Computed values

- antifluorite magnesium germanide: PET-OMat-S (machine-learned potential) cell volume (12 atoms) 263.5 Å³
- Pt$_4$ZnInSi (P4/mmm): DFT (r2SCAN) unit cell volume 109.8 Å³, number of formula units Z 1, volume per atom 15.69 Å³
- tin thiohypodiphosphate (P1): r²SCAN+rVV10 volume of the unit cell 244.2 Å³, number of atoms in the cell 10, volume per atom 24.42 Å³
- ScSbTe$_3$ (P3m1): DFT (LDA) unit cell volume (Z = 1) 168.4 Å³
- LiC$_{32}$O$_4$N$_2$H$_{33}$ (P1): r²SCAN+D4 unit cell volume 609.8 Å³, number of atoms in the cell 72
- Sc$_4$AsP$_2$Te (Cmmm): r²SCAN+SOC cell volume 332.9 Å³, number of atoms in the cell 16, volume per atom 20.81 Å³
- Ga5N4Sb (R3m): DFT (r2SCAN) volume of the conventional unit cell (hexagonal axes, 30 atoms) 437.1 Å³
- YZrSb (P4/nmm): DFT (PBEsol) cell volume V (6 atoms) 147.5 Å³, volume per atom 24.58 Å³
- lanthanum diiodide (Fm$\bar{3}$m): DFT (r2SCAN) cell volume (12 atoms) 483.9 Å³, volume per atom 40.32 Å³
- WMo$_2$ (P$\bar{3}$m1): EAM (force field) cell volume V 47.40 Å³, number of atoms in the cell 3
- Sc$_2$NiIr (Cmmm): hybrid DFT (HSE06) volume of the unit cell (Z = 2) 129.5 Å³
- NbWMn4 (No. 216): DFT (r2SCAN) unit cell volume (24 atoms) 337.4 Å³
- Cs$_2$PdH$_6$ (Fm$\bar{3}$m): hybrid DFT (HSE06) unit-cell volume 739.2 Å³, number of formula units Z 4
- Sr$_{16}$InRh$_7$Ta$_8$O$_{48}$ (I4/m): r²SCANh cell volume V (160 atoms) 2006 Å³, volume per atom 12.54 Å³
- Ag$_2$GeS$_3$ (Cmc2$_1$): DFT (PBEsol) volume of the unit cell (Z = 4) 517.2 Å³, volume per atom 21.55 Å³
- TaNbC2 (P-6m2): PET-OMat-S (machine-learned potential) volume of the unit cell 46.73 Å³, number of formula units Z 1
- YCd$_2$AuSe$_4$ (P$\bar{3}$m1): DFT (r2SCAN) volume of the unit cell (8 atoms) 237.4 Å³
- KSe (P63/mmc): MS2 unit-cell volume (8 atoms) 273.9 Å³
- MgCd2CoO4 (Cm): DFT (r2SCAN) volume of the conventional unit cell 222.8 Å³, number of atoms in the cell 16, volume per atom 13.93 Å³
- LiMgCu (Pnma): DFT (r2SCAN) unit-cell volume 184.6 Å³, number of formula units Z 4
- yttrium metaborate (Pbcn): DFT (r2SCAN) unit cell volume (Z = 4) 388.8 Å³
- CaFeIn (I4/mmm): DFT (r2SCAN) unit cell volume (156 atoms) 3622 Å³
- Sr$_5$P$_2$O$_2$ (Cmcm): DFT (r2SCAN) volume of the unit cell (144 atoms) 3591 Å³
- CdGaAlTe4 (I-4): r²SCAN+rVV10 cell volume (14 atoms) 446.2 Å³